First-principles data

rhombohedral U3RaK4O12 (R-3m, #166)
functional: r²SCAN
nearest neighbours (U–O): 1.89 Å
nearest neighbours (K–O): 2.52 Å
nearest neighbours (Ra–O): 3.02 Å

monoclinic AuAgCl4 (C2/c, #15), sheet, 2-layer slab
functional: PET-MAD-S 1.6+D3(BJ) (machine-learned potential)
cleavage energy: 0.25 J/m²

hexagonal SrGe2 (P6_3mc, #186)
functional: r²SCAN
plasma frequency: 1.32 eV
rms Fermi velocity: 4.36 ×10⁵ m/s
resistivity times mean free path: 146 ×10⁻¹⁶ Ω m²
lowest plasma frequency: 1.10 eV
highest plasma frequency: 1.41 eV
resistivity times mean free path along best axis: 128 ×10⁻¹⁶ Ω m²

trigonal Mn4NbTi (P-3m1, #164)
functional: PBEsol
volume: 12.4 Å³ per atom